Computed values

HSE06 gives rutile-type MnF2 a unit cell volume (6 atoms) of 79.50 Å³.
GFN1-xTB (tight binding) gives Pt (space group Fm-3m) a unit cell volume (4 atoms) of 69.14 Å³.
rMS-RPBEl gives intermetallic NiCuIn4 (space group No. 123) a unit cell volume (6 atoms) of 121.3 Å³.
r2SCAN predicts that HfZr2NbO (hafnium zirconium niobium oxide) (space group No. 123) has a unit cell volume of 89.40 Å³, a number of atoms in the cell of 5 and a volume per atom of 17.88 Å³.
PBE+D3(BJ) gives PbGeBi2 (space group No. 160) (remark: doubtful: it relaxed to a cell whose proportions differ from the given one's by over 8%) a unit cell volume (hexagonal axes, Z = 3) of 361.6 Å³ and a volume per atom of 30.14 Å³.
r2SCAN predicts that intermetallic YAg8Zn4 (space group No. 139) has a unit cell volume (26 atoms) of 447.2 Å³.
PET-OMAD-S (machine-learned potential) predicts that KYSe2 (potassium yttrium selenide) (space group No. 164) has a unit cell volume (Z = 1) of 114.0 Å³.
PBEsol gives Be2ZnP2 (beryllium zinc phosphide) (space group No. 160) a unit cell volume (hexagonal axes, Z = 3) of 222.4 Å³.
r2SCAN+rVV10 predicts that AlGe2Bi (space group No. 122) has a unit cell volume (Z = 4) of 441.0 Å³.
HSE06 predicts that tetragonal CeC2 (space group No. 139) has a unit cell volume (Z = 2) of 97.14 Å³.
r2SCAN gives ZrTi3Si4 (space group Cmc21) a unit cell volume (32 atoms) of 497.4 Å³.
PBEsol gives 1T-MnLi2O2 a unit cell volume (Z = 1) of 45.52 Å³.
PET-OMat-S (machine-learned potential) predicts that FeCoPtNi (space group Pmmm) has a unit cell volume of 49.57 Å³ and a number of atoms in the cell of 4.
r2SCAN gives HfGeS (space group P4/nmm) a unit cell volume (Z = 2) of 104.2 Å³ and a volume per atom of 17.36 Å³.
r2SCAN gives TiMo(PO4)3 (space group Cc) a unit cell volume of 929.6 Å³ and a number of formula units Z of 4.
r2SCAN predicts that ZnSnN2 (zinc tin nitride) (space group No. 166) has a unit cell volume (hexagonal axes, 12 atoms) of 134.2 Å³.
rVV10 predicts that delafossite AlCuO2 (space group No. 166) has a unit cell volume (hexagonal axes) of 124.4 Å³ and a number of atoms in the cell of 12.
r2SCAN+U gives Na3Co2O5 (sodium cobalt oxide) (space group No. 5) a unit cell volume of 392.8 Å³ and a number of atoms in the cell of 40.
r2SCAN gives Sc2InSe (scandium indium selenide) (space group No. 160) a unit cell volume (hexagonal axes) of 271.8 Å³ and a number of formula units Z of 3.
r2SCAN gives intermetallic Ti6Mn5Rh (space group No. 71) a unit cell volume (Z = 2) of 329.5 Å³.
rev-vdW-DF2 predicts that Ga2AlN3 (space group P-3m1) has a unit cell volume of 55.83 Å³, a number of formula units Z of 1 and a volume per atom of 9.305 Å³.
r2SCAN predicts that intermetallic PtBe2Al (space group No. 225) has a unit cell volume of 179.7 Å³ and a number of formula units Z of 4.
PBEsol gives CaF2 (calcium fluoride) (space group No. 136) a unit cell volume of 94.11 Å³ and a number of formula units Z of 2.
PET-OMat-S (machine-learned potential) gives intermetallic Ru5Ni (space group No. 187) a unit cell volume (Z = 1) of 80.26 Å³ and a volume per atom of 13.38 Å³.
r2SCAN gives Mg2YAu2 (space group I4/mmm) a unit cell volume (Z = 2) of 213.2 Å³.
HSE06 gives LiSbTe2 (space group No. 99) a unit cell volume of 115.9 Å³ and a number of atoms in the cell of 4.
r2SCAN+rVV10 gives In4SnS4 (space group Pa-3) a unit cell volume of 1915 Å³ and a number of atoms in the cell of 72.
PBEsol gives post-perovskite PtCaO3 a unit cell volume of 226.6 Å³, a number of atoms in the cell of 20 and a volume per atom of 11.33 Å³.
r2SCAN gives NbWMo (space group I4mm) a unit cell volume of 98.64 Å³ and a number of formula units Z of 2.
HSE06 gives intermetallic Hf5Mo2 (space group No. 139) a unit cell volume of 286.4 Å³ and a number of atoms in the cell of 14.
r2SCAN+rVV10 gives Pb2Ag3Si3P6 (space group No. 217) a unit cell volume (56 atoms) of 1143 Å³ and a volume per atom of 20.41 Å³.
r2SCAN+rVV10 predicts that ternary skutterudite Ge3Ir2S3 has a unit cell volume (hexagonal axes) of 1721 Å³ and a number of formula units Z of 12.